First-principles data

* Zr4Al2CN (P-3m1): PBEsol E_f -0.96 eV/atom
* CuMnCl4 (I-4): PBE E_f -0.83 eV/atom
* PbO (R3m): HSE06 E_f -0.81 eV/atom [experimental value: PbO (β (yellow)): formation enthalpy -51.94 kcal/mol (298 K)]
* Y2Rh3Sn5 (Cmc2_1): r²SCAN E_f -0.76 eV/atom
* Fr3NiCl5 (Cmcm): r²SCAN+U E_f -1.81 eV/atom
* TlCu2Br3 (Cc): r²SCAN+rVV10 E_f -0.49 eV/atom
* Ni4Ge3P9 (R3): r²SCAN E_f -0.30 eV/atom
* Cs2TlIn2 (I4/mmm): PBE E_f -0.17 eV/atom
* Mg6SbPN2 (P4/mmm): HSE06 E_f -0.74 eV/atom
* cubic BaF2: HSE06 E_f -4.04 eV/atom [experimental value: formation enthalpy -1200 kJ/mol (298 K)]
* Na2Au8InAl7 (P1): r²SCAN E_f -0.37 eV/atom
* CaBeC (Pnma): r²SCAN+rVV10 E_f -0.18 eV/atom
* Ca5Ag2Cd (I4/mcm): r²SCAN E_f -0.29 eV/atom
* WTaCSi (P3m1): PET-MAD-S 1.6 (machine-learned potential) E_f -0.27 eV/atom
* CsCuHg2I6 (P21): r²SCAN+rVV10 E_f -0.58 eV/atom
* ordered Rb0.5Na0.5Se (P6_3/mmc): r²SCAN+rVV10 E_f -1.02 eV/atom
* rock-salt SnAs (Fm-3m): r²SCAN E_f -0.06 eV/atom
* NiTi2 (P-3m1): RPBE E_f -0.09 eV/atom [experimental value: NiTi2 (cubic, Fd-3m): formation enthalpy -80.8 kJ/mol (298 K)]
* CsPdH (Cmcm): r²SCAN E_f -0.30 eV/atom
* Cs12Ag6F19 (P1): r²SCAN E_f -2.29 eV/atom
* PbTaSe2 (P-6m2): r²SCAN E_f -0.77 eV/atom
* r-TiAl2: r²SCAN E_f -0.47 eV/atom
* Zr2MoC (P6_3/mmc): PBEsol E_f -0.22 eV/atom
* Cs3PdPb5Te (P21/m), no spin: r²SCAN+rVV10 E_f -0.53 eV/atom